* VOF (Pmn21): r2SCAN+U effective density of valence states at 300 K 4.3e+19 per cm³, distance to the next valence band of its spin 0.24 eV, distance to the valence top of the other spin 2.51 eV
* PuAcCs2S4 (P2/m): r2SCAN+rVV10 effective density of valence states at 300 K 9.4e+19 per cm³, distance to the next valence band of its spin 0.01 eV, distance to the valence top of the other spin 1.55 eV
* UAc2Rb3Te6 (C2/m): r2SCAN+rVV10 effective density of valence states at 300 K 1.1e+21 per cm³, distance to the next valence band of its spin 0.00 eV, distance to the valence top of the other spin 1.44 eV
* V3K2Br8 (C2/m): r2SCAN+U+rVV10 effective density of valence states at 300 K 7.8e+20 per cm³, distance to the next valence band of its spin 0.03 eV, distance to the valence top of the other spin 0.14 eV
* CoTc2O8 (P-3m1): r2SCAN+U+rVV10 effective density of valence states at 300 K 3.3e+20 per cm³, distance to the next valence band of its spin 0.15 eV, distance to the valence top of the other spin 0.66 eV
* SrAg2NpBr8 (P-1): r2SCAN+rVV10 effective density of valence states at 300 K 2.9e+20 per cm³, distance to the next valence band of its spin 0.10 eV, distance to the valence top of the other spin 0.01 eV
* CrFe4Li3O8 (C2/m): r2SCAN+U effective density of valence states at 300 K 7.1e+19 per cm³, distance to the next valence band of its spin 1.15 eV, distance to the valence top of the other spin 0.25 eV
* PuPO4F (Pnma): r²SCAN effective density of valence states at 300 K 1.6e+20 per cm³, distance to the next valence band of its spin 0.00 eV, distance to the valence top of the other spin 0.73 eV
* CsK2YbP2O8 (P-3m1): r²SCAN effective density of valence states at 300 K 7.9e+20 per cm³, distance to the next valence band of its spin 0.00 eV, distance to the valence top of the other spin 0.14 eV
* Mn3WO6 (R3): r2SCAN+U effective density of valence states at 300 K 5.8e+20 per cm³, distance to the next valence band of its spin 0.07 eV, distance to the valence top of the other spin 0.10 eV
* Pu2CrRb3Se6 (C2/m): r2SCAN+rVV10 effective density of valence states at 300 K 1.6e+19 per cm³, distance to the next valence band of its spin 0.18 eV, distance to the valence top of the other spin 1.24 eV
* KCoTeO6 (P312): r2SCAN+U effective density of valence states at 300 K 1.1e+20 per cm³, distance to the next valence band of its spin 0.32 eV, distance to the valence top of the other spin 0.37 eV